Task: estimate the DFT (LDA) result for YZrP2 (space group P4/mmm, tetragonal).
Answer: volume of the conventional unit cell (4 atoms) 77.00 Å³

Q: What does DFT (r2SCAN) give for Ba3ScPt2Zn2O3 (space group P4/nmm, tetragonal)?
A: The volume of the conventional unit cell is 454.5 Å³ and the number of atoms in the cell is 22.

Q: What does DFT (PBEsol) give for β-zirconium monosilicide?
A: The volume of the conventional unit cell is 138.1 Å³, the number of formula units Z is 4 and the volume per atom is 17.27 Å³.

Q: What does BEEF-vdW give for BaBi2 (space group C2/m, monoclinic)?
A: The volume of the conventional unit cell (12 atoms) is 498.0 Å³.

Task: estimate the DFT (r2SCAN) result for NiAl2TiO6 (space group R3, rhombohedral).
Answer: volume of the conventional unit cell (hexagonal axes, Z = 3) 277.2 Å³

Q: What does DFT (PBEsol) give for MoCo (space group Pnma, orthorhombic)?
A: The volume of the conventional unit cell is 100.5 Å³ and the number of atoms in the cell is 8.

Task: estimate the DFT (r2SCAN) result for CdHgS2 (space group P2_1, monoclinic).
Answer: volume of the conventional unit cell 411.5 Å³, number of formula units Z 4 and volume per atom 25.72 Å³

Q: What does DFT (r2SCAN) give for SrCu4Si (space group Cmmm)?
A: The volume of the conventional unit cell is 188.4 Å³ and the number of atoms in the cell is 12.

Task: estimate the r²SCAN+rVV10 result for Na2CdCl4 (space group Pbam, orthorhombic).
Answer: volume of the conventional unit cell 320.3 Å³ and number of formula units Z 2

Q: What does r²SCAN+D3(BJ) give for SrLa2O2F4 (space group I4/mmm, tetragonal)?
A: The volume of the conventional unit cell (18 atoms) is 264.7 Å³.

Task: estimate the DFT (r2SCAN) result for Lu2Ni6Zn11 (space group R32, rhombohedral).
Answer: volume of the conventional unit cell (hexagonal axes, Z = 3) 788.3 Å³

Q: What does DFT (r2SCAN) give for ZrNbSi2Sb2 (space group P4mm, tetragonal)?
A: The volume of the conventional unit cell (6 atoms) is 115.7 Å³.